crystal & space group & system & method & remark & result & experiment \\
\hline
Na$_{8}$CsB$_{21}$O$_{36}$ & I$\bar{4}$ & magnesium-on-sodium substitution (Mg$_\text{Na}$), site 8g at 0.1 0.39 0.95 & DD-RSH-CAM & further charges may be stable & (−/+) level relative to the valence band maximum 8.43 eV; (−/+) level's depth below the conduction band minimum 1.21 eV & - \\
zirconia & Pca2$_{1}$ & hydrogen-on-oxygen substitution (H$_\text{O}$), site 4a at 0.13 0.43 0.36 & HSE06 & further charges may be stable & (−/+) level relative to the valence band maximum 4.91 eV; (−/+) level's depth below the conduction band minimum 0.60 eV & - \\
glassy Nb$_{2}$O$_{5}$ & - & aluminum-on-niobium substitution (Al$_\text{Nb}$), mean over sites & r²SCAN & the same calculation in HSE06 failed its lab check; a learned potential made the glass & (−/0) level relative to the valence band maximum 1.39 eV; (2−/−) level relative to the valence band maximum 0.46 eV; (2−/0) level relative to the valence band maximum 0.93 eV & - \\
BaCl$_{2}$·H$_{2}$O & Pnma & chlorine vacancy (V$_\text{Cl}$), site 4c at 0.4 0.25 0.38 & HSE06 & - & (0/+) level relative to the valence band maximum 5.33 eV; (0/+) level's depth below the conduction band minimum 1.29 eV; (−/0) level relative to the valence band maximum 5.97 eV; (−/0) level's depth below the conduction band minimum 0.65 eV & - \\
La4Al2O9 & P21/c & Al on La's site, site 4e at 0.47 0.58 0.19 & r²SCAN with HSE06 band edges & further charges may be stable & (−/0) level relative to the valence band maximum 5.36 eV; (−/0) level's depth below the conduction band minimum 0.36 eV; (2−/−) level relative to the valence band maximum 5.56 eV; (2−/−) level's depth below the conduction band minimum 0.16 eV & - \\
Ga4As3P & P-43m & Ga vacancy & r²SCAN with HSE06 band edges & - & (+/3+) level relative to the valence band maximum 0.20 eV; (+/3+) level's depth below the conduction band minimum 1.47 eV; (−/+) level relative to the valence band maximum 0.47 eV; (−/+) level's depth below the conduction band minimum 1.20 eV; (2−/−) level relative to the valence band maximum 0.51 eV; (2−/−) level's depth below the conduction band minimum 1.16 eV & - \\
perovskite KMgF3 & Pm-3m & interstitial Mg & r²SCAN with HSE06 band edges & further charges may be stable & (+/2+) level relative to the valence band maximum 7.32 eV; (+/2+) level's depth below the conduction band minimum 2.28 eV; (0/+) level relative to the valence band maximum 8.65 eV; (0/+) level's depth below the conduction band minimum 0.96 eV & - \\
indium fluoride & R$\bar{3}$c & fluorine self-interstitial (F$_\text{i}$) & r²SCAN with HSE06 band edges & - & (0/+) level relative to the valence band maximum 1.41 eV; (0/+) level's depth below the conduction band minimum 5.05 eV; (−/0) level relative to the valence band maximum 2.65 eV; (−/0) level's depth below the conduction band minimum 3.80 eV & - \\
monoclinic HfO2 & P21/c & Lu on Hf's site next to S on O's site & HSE06 & the host may rearrange around Lu_Hf–S_O(+5); Lu_Hf–S_O(+5) may not be converged; a level of Lu_Hf–S_O may be missing & (3+/5+) level relative to the valence band maximum 1.29 eV; (3+/5+) level's depth below the conduction band minimum 4.40 eV & - \\
VTa$_{9}$O$_{25}$ & I$\bar{4}$ & vanadium self-interstitial & HSE06 & - & (4+/5+) level relative to the valence band maximum 0.14 eV; (4+/5+) level's depth below the conduction band minimum 3.91 eV; (3+/4+) level relative to the valence band maximum 1.58 eV; (3+/4+) level's depth below the conduction band minimum 2.47 eV; (2+/3+) level relative to the valence band maximum 3.36 eV; (2+/3+) level's depth below the conduction band minimum 0.68 eV & - \\
rutile tin dioxide & - & hydrogen interstitial (H$_\text{i}$) & r²SCAN with HSE06 band edges & - & (0/+) level relative to the valence band maximum 2.82 eV; (0/+) level's depth below the conduction band minimum 0.03 eV & - \\
YB3O6 & Ibam & N on O's site, site 16k at 0.15 0.4 0.15 & r²SCAN with HSE06 band edges & - & (−/0) level relative to the valence band maximum 2.83 eV; (−/0) level's depth below the conduction band minimum 4.10 eV & - \\
monoclinic gallium oxide & - & beryllium–beryllium defect pair (Be$_\text{Ga}$–Be$_\text{Ga}$) & r²SCAN & the host may rearrange around Be_Ga–Be_Ga(+2); the host may rearrange around Be_Ga–Be_Ga(+1) & (+/2+) level relative to the valence band maximum -0.36 eV & - \\
Ba2NdSbO6 & R-3 & Si on Sb's site & HSE06 & 4f levels left out & (−/0) level relative to the valence band maximum 1.35 eV; (−/0) level's depth below the conduction band minimum 4.38 eV & - \\
BiSrO$_{2}$Br & Cmcm & tin-on-bismuth substitution (Sn$_\text{Bi}$) & HSE06 & - & (0/+) level relative to the valence band maximum 1.59 eV; (0/+) level's depth below the conduction band minimum 2.66 eV; (−/0) level relative to the valence band maximum 2.07 eV; (−/0) level's depth below the conduction band minimum 2.18 eV & - \\
ferroelectric lithium niobate & - & boron-on-lithium substitution (B$_\text{Li}$) & r²SCAN with HSE06 band edges & further charges may be stable & (+/2+) level relative to the valence band maximum 4.13 eV; (+/2+) level's depth below the conduction band minimum 0.90 eV & - \\
brannerite-type zinc metavanadate & C2/m & lithium-on-zinc substitution (Li$_\text{Zn}$) & r²SCAN with HSE06 band edges & - & (−/3+) level relative to the valence band maximum 1.18 eV; (−/3+) level's depth below the conduction band minimum 2.64 eV & - \\
TmRbO$_{2}$ & R$\bar{3}$m & nitrogen-on-oxygen substitution (N$_\text{O}$) & r²SCAN with HSE06 band edges & 4f levels left out & (−/0) level relative to the valence band maximum 2.47 eV; (−/0) level's depth below the conduction band minimum 2.69 eV & - \\
In7GaP8 & F-43m & C on P's site, site 16e at 0.88 0.88 0.88 & HSE06 & - & (−/0) level relative to the valence band maximum 0.05 eV; (−/0) level's depth below the conduction band minimum 1.36 eV & - \\
silicon carbide & P3m1 & vanadium-on-silicon substitution, site 1b at 1/3 2/3 0.6 & r²SCAN with HSE06 band edges & - & (0/+) level relative to the valence band maximum 1.52 eV; (0/+) level's depth below the conduction band minimum 1.11 eV; (−/0) level relative to the valence band maximum 2.28 eV; (−/0) level's depth below the conduction band minimum 0.35 eV & SiC (6H, P63mc): defect level above the valence band = 1.31 eV (for V, donor), defect level below the conduction band = 1.48 eV (for V, donor), defect level above the valence band = 2.4 eV (for V, acceptor), defect level below the conduction band = 0.66 eV (single crystal, for V, acceptor, isolated V on Si site, Hall effect) \\
chalcopyrite BeGeAs$_{2}$ & - & beryllium-on-germanium antisite defect (Be$_\text{Ge}$) & r²SCAN with HSE06 band edges & further charges may be stable & (−/0) level relative to the valence band maximum 0.04 eV; (−/0) level's depth below the conduction band minimum 1.26 eV; (2−/−) level relative to the valence band maximum 0.14 eV; (2−/−) level's depth below the conduction band minimum 1.16 eV & - \\
carbon & Fd$\bar{3}$m & substitutional oxygen (O$_\text{C}$) & HSE06 & - & (+/2+) level relative to the valence band maximum 0.33 eV; (+/2+) level's depth below the conduction band minimum 4.97 eV; (0/+) level relative to the valence band maximum 2.07 eV; (0/+) level's depth below the conduction band minimum 3.23 eV; (−/0) level relative to the valence band maximum 4.11 eV; (−/0) level's depth below the conduction band minimum 1.19 eV & C60 (Fm-3m): defect level below the conduction band = 0.3 eV (film, for O, acceptor-like recombination centre) \\
Y(SeO3)F & P21/m & interstitial H & r²SCAN with HSE06 band edges & - & (0/+) level relative to the valence band maximum 2.71 eV; (0/+) level's depth below the conduction band minimum 2.78 eV; (−/0) level relative to the valence band maximum 3.13 eV; (−/0) level's depth below the conduction band minimum 2.37 eV & - \\
Sr2ZnMoO6 & I4/m & Zn on Mo's site & HSE06 & - & (3−/2−) level relative to the valence band maximum 1.65 eV; (3−/2−) level's depth below the conduction band minimum 1.99 eV; (4−/3−) level relative to the valence band maximum 1.92 eV; (4−/3−) level's depth below the conduction band minimum 1.73 eV & - \\